1. Nb3S6Y (space group P6_3/mcm): HSE06+SOC undoped Seebeck coefficient with scattering by density of states (600 K) 306 μV/K, undoped Seebeck coefficient with scattering by density of states (900 K) 173 μV/K
2. Br3Ru (space group P6_3/mcm): r²SCAN+rVV10 (remark: without LO-TO splitting) highest zone-center phonon 243 cm⁻¹
3. Hf5Si3(0001) on LaOF(101): r²SCAN+rVV10 (remark: this method failed a lab check: work of separation) work of separation 1.48 J/m²
4. HfZrO4 (space group P-1), F on O's site, site 2i at 0.43 0.17 0.34: r²SCAN with HSE06 band edges (remark: further charges may be stable) transition level above valence band (+1/0) 4.88 eV, transition level below conduction band (+1/0) 0.50 eV
5. chalcopyrite ZnSiP2 (space group I-42d), at 600 K: r2SCAN lattice thermal conductivity (a) 12 W/(m K), lattice thermal conductivity (b) 12 W/(m K), lattice thermal conductivity (c) 12 W/(m K)
6. Cs2H2S4Th (space group P-1): PBEsol bulk modulus 22 GPa
7. BiO7Y3 (space group P-1), hole-type charge carriers: r²SCAN+SOC highest power factor over relaxation time (300 K) 9.0 ×10¹⁰ W/(m K² s), highest power factor over relaxation time (600 K) 12 ×10¹⁰ W/(m K² s), highest power factor over relaxation time (900 K) 12 ×10¹⁰ W/(m K² s)
8. AlN2Ti3 (space group P6_3/mmc): r²SCAN+DMFT at 600 K resistivity's change with a tenth of the assumed scattering rate 84 %
9. La0.32Zr0.29Mg0.21Hf0.18O1.63 glass: r²SCAN+rVV10 (remark: a learned potential made the glass) electronic dielectric constant 4.18, static dielectric constant 21.8
10. HfMgTi (space group P4/nmm): r2SCAN field gradient Vzz (Mg) -1.03 ×10²¹ V/m², field gradient's asymmetry (Mg) 0.00, quadrupole coupling size (Mg) 4.94 MHz, highest NQR line (Mg) 1.48 MHz, field gradient Vzz (Hf) 1.49 ×10²¹ V/m², field gradient's asymmetry (Hf) 0.00
11. Bi2PdPtSr2 (space group Pc): HSE06 bulk modulus 58 GPa
12. PS4Sm (space group I4_1/acd), T = 300 K: r2SCAN median free path (heat carriers) 77 nm, median speed (heat carriers) 2.4 km/s, median lifetime (heat carriers) 25 ps
13. C12H14Cl4N4O2Pt (space group P-1): HSE06 calculated least direct gap 2.79 eV, calculated band gap with spin-orbit coupling 2.47 eV, calculated least direct gap with spin-orbit coupling 2.48 eV
14. Au2BIn2 (space group Immm): PET-MAD-S 1.6 (machine-learned potential) lowest optical phonon at the zone centre (negative if imaginary) -169.8 cm⁻¹
15. Pmc21 AlGaN2(100) [wurtzite (11-20)] on Pm-3m LaAlO3(100): r²SCAN+rVV10 work of separation 3.11 J/m², shortest distance across 1.84 Å, interface dipole 1.48 eV
16. Mn2O9Sr3Ti (space group P-3m1): r²SCAN+U magnetic moment 0.00 μB per atom
17. C4H6Cl4N2Te (space group P-1): r²SCAN+rVV10 shear modulus 5.5 GPa, Young's modulus 14.2 GPa, Poisson ratio 0.28, density 2.22 g/cm³, hydrostatic bulk modulus 10.3 GPa, universal anisotropy index 0.98
18. AcGaIO6 (space group P312): HSE06 calculated band gap 0.51 eV
19. MnNa6Ni3O12Sb2 (space group P2): HSE06 calculated band gap 2.83 eV
20. InScY (space group P6_3/mmc): r2SCAN shear modulus 39.3 GPa, Young's modulus 97.4 GPa, Poisson ratio 0.24, density 5.34 g/cm³, hydrostatic bulk modulus 61.7 GPa, universal anisotropy index 0.19
21. MnO5S (space group P-1): r²SCAN+U shifted to the HSE06 gap refractive index at long wavelengths 2.90, electronic permittivity 8.39, refractive index at 589 nm 2.14, birefringence at long wavelengths 2.073, birefringence at 589 nm 0.220, onset of direct absorption at 1 per μm 0.89 eV
22. O3OsPb (space group Fd-3m): r2SCAN states at the Fermi level per eV per atom of its element (Pb 6s) 0.040, states at the Fermi level per eV per atom of its element (Pb 6p) 0.33, states at the Fermi level per eV per atom of its element (Os 5d) 1.42, states at the Fermi level per eV per atom of its element (O 2p) 0.16
23. CuO15V6 (space group Cm): r²SCAN+U (remark: the magnetic order is undecided) largest atomic moment 0.29 μB, magnetisation 0.04 T, size of the spin polarisation at Fermi level 100 %, lead of parallel spins over the best other order 0.0 meV per magnetic atom
24. O4Se2TeZn3 (space group P4mm): r²SCAN+rVV10 volume 17.1 Å³ per atom
25. KCr(CO3)(PO4) (space group P21): HSE06 calculated band gap 2.28 eV
26. Pd2Ga on a Si(110) substrate: r2SCAN interface energy 0.25 J/m²
27. C22H32NiO4P2S4 (space group P-1): r²SCAN+rVV10 elastic constant (C44) 8.7 GPa, elastic constant (C55) 7.8 GPa, elastic constant (C66) 7.7 GPa, elastic constant (C14) -4.5 GPa, elastic constant (C15) -0.4 GPa, elastic constant (C16) -0.3 GPa
28. La2SeY (space group P4/nmm): r2SCAN volume 33.0 Å³ per atom
29. RbTlB2Br8 (space group R-3): r²SCAN+rVV10 mean Bader basin volume (Rb) 30.6 Å³, mean Bader basin volume (Tl) 31.6 Å³, mean Bader basin volume (B) 4.4 Å³, mean Bader basin volume (Br) 36.6 Å³
30. Ir4MoTi5 (space group P4/mmm): r2SCAN formation energy -0.78 eV per atom
31. AuCu3Sb8 (space group C2/m): PBEsol longitudinal speed of sound in a polycrystal 3.686 km/s, transverse speed of sound in a polycrystal 1.669 km/s, elastic Debye temperature 196.1 K
32. Bi3Se2Te2 (space group C2/m): r²SCAN+rVV10 calculated band gap with spin-orbit coupling 0.00 eV